Simulation summary

| compound | symmetry | system | theory | remark | result |
|---|---|---|---|---|---|
| orthorhombic C4H6I2N2Zn | Cmcm | P = 0.5 GPa | mBEEF | - | theoretical VBM–CBM gap 4.30 eV |
| rhombohedral ordered ZnTe0.2Se0.8 | R3m | - | hybrid DFT (HSE06) | - | theoretical smallest direct gap 1.45 eV; theoretical Eg (with SOC) 1.15 eV; theoretical lowest direct bandgap including spin-orbit interaction 1.15 eV |
| amorphous SiON0.67 | - | - | r2SCAN+rVV10 | a learned potential made the glass | density ρ 2.74 g/cm3 |
| hexagonal SnAuPdLa | P-6m2 | - | DFT (r2SCAN) | - | ε2^inter(0.5 eV) 91; ε2^inter(0.75 eV) 40; ε2^inter(1 eV) 30; ε2^inter(1.25 eV) 17; ε2^inter(1.5 eV) 13; ε2^inter(2 eV) 12 |
| cubic VZrF6 | Fm-3m | - | r2SCAN+U | - | maximum on-site magnetic moment 2.26 μB; saturation magnetic polarisation Js 0.00 T; ferromagnetic stabilization energy relative to the lowest competing magnetic order -4 meV per magnetic atom |
| tetragonal AlFe2 | I41/amd | - | DFT (r2SCAN) | - | ⟨V_Bader⟩(Fe) 14.4 Å3; ⟨V_Bader⟩(Al) 8.5 Å3 |
| SrSc4Pd5 | P4/mmm | - | DFT (r2SCAN) | - | ε′(633 nm) -4.8; imaginary dielectric function ε2(633 nm) 6.6 |
| monoclinic LiFeS2O8 | P21 | - | r2SCAN+U | - | effective hole mass parallel to b 3.1 m_e; valence-band hole effective mass at an angle of 2° to a 3.2 m_e; effective mass of holes at 2° to the ab-plane normal 9.1 m_e |